r²SCAN gives tetragonal TiPt₅Ga in P4/mmm, no. 123 an average QTAIM charge of Ti of 1.72 e, an average QTAIM charge of Pt of -0.51 e and an average QTAIM charge of Ga of 0.83 e.

r2SCAN+rVV10 predicts that tetragonal Zn₂SnTe₄ in P4̄2m, no. 111 has a centroid of the occupied Te 5s PDOS (E_F = 0) of -11.08 eV, a n(Te 5p) per atom summed over filled states of 4.6 and a centroid of the occupied Te 5p PDOS (E_F = 0) of -2.43 eV.